{"compound": "La3ZrSb2", "space_group": "P-4m2", "method": "DFT-r2SCAN", "ρ [g cm⁻³]": 6.69, "energy relative to competing phases [meV/atom]": 152, "energy of cohesion [eV/atom]": 4.66, "density of states at the Fermi energy [per eV per atom]": 0.77}
{"compound": "PaCoGeH2", "space_group": "P-6m2", "method": "r2SCAN+rVV10", "ρ [g cm⁻³]": 10.37, "energy of cohesion [eV/atom]": 4.51, "density of states at the Fermi energy [per eV per atom]": 0.156}
{"compound": "chalcopyrite zinc silicon diphosphide", "method": "HSE06+D3", "net spin moment [μ_B/atom]": 0.0}
{"compound": "La2ZnHfO6", "space_group": "P21/c", "method": "r2SCANh", "computed band gap [eV]": 5.5}